Calculated properties

When Al2SnO5 (Cmcm) is calculated with MACE-MPA-0 (machine-learned potential), the volume of the unit cell (32 atoms) is 361.1 Å³.
When ThFe₂SiC (Cmcm) is calculated with r²SCAN, the unit cell volume (Z = 4) is 297.6 Å³ and the volume per atom is 14.88 Å³.
When LaCu₃As₂ (P-3m1) is calculated with GGA-PBEsol, the volume of the conventional unit cell is 101.1 Å³ and the number of atoms in the cell is 6.
When Ba₃P₃O₁₀Cl (Pca2₁) is calculated with HSE06+D3, the cell volume (Z = 4) is 1101 Å³ and the volume per atom is 16.19 Å³.
We ran PET-OMat-S (machine-learned potential) on NaYIn₂Cl₆ (R3) and found that its volume of the unit cell (hexagonal axes) is 931.4 Å³ and its number of formula units Z is 3.
When PrMn₂Sb₃O₁₂ (P3) is calculated with r2SCAN+U, the unit cell volume is 227.3 Å³ and the number of atoms in the cell is 18.
We ran PET-OMat-S (machine-learned potential) on Al₄GaAs₅ (Imm2) and found that its unit cell volume is 471.9 Å³ and its number of formula units Z is 2.
We ran r²SCAN on ZnScO (I4/mmm) and found that its unit cell volume (Z = 4) is 176.3 Å³.